With r²SCAN + SOC, we obtain for electrons in 3R-ZrCl2 (space group R3m) (remark: The undoped crystal's own electrons and holes change the coefficient by 10 μV/K or more up to 10¹⁹ per cm³ at 900 K, and the second set's often at heavier doping and lower temperature too. Those values hang on the gap, and on giving electrons and holes the same relaxation time. r2SCAN usually makes a gap too narrow. HSE06 gives these bands a gap of 1.36 eV) a thermoelectric power at 900 K and a carrier density of 1e+18 cm⁻³ of -240 uV/K, a thermoelectric power at 900 K and a carrier density of 1e+19 cm⁻³ of -550 uV/K, a thermoelectric power at 900 K and a carrier density of 1e+20 cm⁻³ of -369 uV/K and a thermoelectric power at 900 K and a carrier density of 1e+21 cm⁻³ of -181 uV/K. With r²SCAN + SOC, we obtain for holes in monoclinic NaVO2F2 (space group P2_1, No. 4) a thermoelectric power at 900 K and a carrier density of 1e+18 cm⁻³ of 815 uV/K, a thermoelectric power at 900 K and a carrier density of 1e+19 cm⁻³ of 617 uV/K, a thermoelectric power at 900 K and a carrier density of 1e+20 cm⁻³ of 418 uV/K and a thermoelectric power at 900 K and a carrier density of 1e+21 cm⁻³ of 215 uV/K. Calculations on holes in orthorhombic SrAu2SnS4 (space group I222, No. 23) with r²SCAN + SOC (remark: The undoped crystal's own electrons and holes change the coefficient by 10 μV/K or more up to 10¹⁸ per cm³ at 900 K, and the second set's often at heavier doping and lower temperature too. Those values hang on the gap, and on giving electrons and holes the same relaxation time. r2SCAN usually makes a gap too narrow. HSE06 gives these bands a gap of 1.50 eV) yield a thermoelectric power at 900 K and a carrier density of 1e+18 cm⁻³ of 578 uV/K, a thermoelectric power at 900 K and a carrier density of 1e+19 cm⁻³ of 394 uV/K, a thermoelectric power at 900 K and a carrier density of 1e+20 cm⁻³ of 203 uV/K and a thermoelectric power at 900 K and a carrier density of 1e+21 cm⁻³ of 55 uV/K. Calculations on holes in monoclinic CuAl(SO4)2 (space group C2/m, No. 12) with HSE06 + SOC (remark: The holes are so heavy that they may hop rather than move in bands, which the calculation assumes) yield a thermoelectric power at 900 K and a carrier density of 1e+18 cm⁻³ of 819 uV/K, a thermoelectric power at 900 K and a carrier density of 1e+19 cm⁻³ of 621 uV/K, a thermoelectric power at 900 K and a carrier density of 1e+20 cm⁻³ of 422 uV/K and a thermoelectric power at 900 K and a carrier density of 1e+21 cm⁻³ of 218 uV/K. With r²SCAN + SOC, we obtain for electron carriers in orthorhombic ScGaS3 (space group Pnma, No. 62) a thermoelectric power at 900 K and a carrier density of 1e+18 cm⁻³ of -759 uV/K, a thermoelectric power at 900 K and a carrier density of 1e+19 cm⁻³ of -560 uV/K, a thermoelectric power at 900 K and a carrier density of 1e+20 cm⁻³ of -362 uV/K and a thermoelectric power at 900 K and a carrier density of 1e+21 cm⁻³ of -169 uV/K. With HSE06 + SOC, we obtain for holes in trigonal BaGeTeO6 (space group P-31c, No. 163) a thermoelectric power at 900 K and a carrier density of 1e+18 cm⁻³ of 869 uV/K, a thermoelectric power at 900 K and a carrier density of 1e+19 cm⁻³ of 671 uV/K, a thermoelectric power at 900 K and a carrier density of 1e+20 cm⁻³ of 473 uV/K and a thermoelectric power at 900 K and a carrier density of 1e+21 cm⁻³ of 275 uV/K. With HSE06 + SOC, we obtain for electrons in KV3O8 (space group P21/m) a thermoelectric power at 900 K and a carrier density of 1e+18 cm⁻³ of -737 uV/K, a thermoelectric power at 900 K and a carrier density of 1e+19 cm⁻³ of -539 uV/K, a thermoelectric power at 900 K and a carrier density of 1e+20 cm⁻³ of -340 uV/K and a thermoelectric power at 900 K and a carrier density of 1e+21 cm⁻³ of -142 uV/K. Calculations on electron carriers in monoclinic Ag2AuAlF6 (space group C2/m, No. 12) with HSE06 + SOC yield a thermoelectric power at 900 K and a carrier density of 1e+18 cm⁻³ of -720 uV/K, a thermoelectric power at 900 K and a carrier density of 1e+19 cm⁻³ of -522 uV/K, a thermoelectric power at 900 K and a carrier density of 1e+20 cm⁻³ of -326 uV/K and a thermoelectric power at 900 K and a carrier density of 1e+21 cm⁻³ of -142 uV/K. Calculations on electron carriers in tetragonal Ba4Zr3TiO12 (space group P4/mmm, No. 123) with r²SCAN + SOC yield a thermoelectric power at 900 K and a carrier density of 1e+18 cm⁻³ of -572 uV/K, a thermoelectric power at 900 K and a carrier density of 1e+19 cm⁻³ of -374 uV/K and a thermoelectric power at 900 K and a carrier density of 1e+20 cm⁻³ of -177 uV/K. Calculations on electron carriers in orthorhombic BaF2 with HSE06 + SOC yield a thermoelectric power at 900 K and a carrier density of 1e+18 cm⁻³ of -635 uV/K, a thermoelectric power at 900 K and a carrier density of 1e+19 cm⁻³ of -437 uV/K, a thermoelectric power at 900 K and a carrier density of 1e+20 cm⁻³ of -245 uV/K and a thermoelectric power at 900 K and a carrier density of 1e+21 cm⁻³ of -85 uV/K. Calculations on electrons in Rb2KInF6 (space group P21/c) with HSE06 + SOC yield a thermoelectric power at 900 K and a carrier density of 1e+18 cm⁻³ of -562 uV/K, a thermoelectric power at 900 K and a carrier density of 1e+19 cm⁻³ of -365 uV/K and a thermoelectric power at 900 K and a carrier density of 1e+20 cm⁻³ of -179 uV/K. With HSE06 + SOC, we obtain for electron carriers in tetragonal Hf2Ni2GaBi (space group I-42d, No. 122) a thermoelectric power at 900 K and a carrier density of 1e+18 cm⁻³ of -113 uV/K, a thermoelectric power at 900 K and a carrier density of 1e+19 cm⁻³ of -216 uV/K, a thermoelectric power at 900 K and a carrier density of 1e+20 cm⁻³ of -256 uV/K and a thermoelectric power at 900 K and a carrier density of 1e+21 cm⁻³ of -104 uV/K.